Q: What does SevenNet-l3i5 (machine-learned potential) give for HgMnSeTe in Cm (remark: doubtful)?
A: The cell volume (16 atoms) is 499.3 Å³ and the volume per atom is 31.21 Å³.

Task: estimate the r2SCAN+rVV10 result for LiInSnTe4 in I-4.
Answer: unit cell volume 477.4 Å³, number of atoms in the cell 14 and volume per atom 34.10 Å³

Q: What does PBE give for SnGe in R-3m?
A: The unit cell volume (hexagonal axes, 12 atoms) is 362.7 Å³ and the volume per atom is 30.22 Å³.

Q: What does r2SCAN+rVV10 give for ZnCs2P2Se6 in P-1?
A: The unit-cell volume is 662.6 Å³ and the number of atoms in the cell is 22.

Task: estimate the r2SCAN result for Ta5C2PS2 in P3m1.
Answer: unit-cell volume (Z = 1) 154.9 Å³

Task: estimate the OFR2 result for Ag3Sb in Pmmn.
Answer: volume of the unit cell (Z = 2) 151.0 Å³ and volume per atom 18.88 Å³

Q: What does r2SCAN give for Dy3SnC in Pm-3m?
A: The conventional cell volume (5 atoms) is 115.5 Å³.

Task: estimate the LDA result for In2Al3As5 in I-4m2.
Answer: unit cell volume 486.4 Å³ and number of formula units Z 2

Q: What does BEEF-vdW give for ZnCa2Ge in P2_1/m?
A: The conventional cell volume is 207.1 Å³, the number of formula units Z is 2 and the volume per atom is 25.89 Å³.

Task: estimate the LDA result for Ni2Ta in P6/mmm.
Answer: volume of the conventional unit cell (Z = 1) 37.01 Å³

Q: What does r2SCAN+rVV10 give for ScHgCsSe3 in Pnma?
A: The unit cell volume (Z = 4) is 714.2 Å³.

Task: estimate the PBE result for Pt2KCs3C4 in P3m1.
Answer: unit cell volume 289.1 Å³ and number of formula units Z 1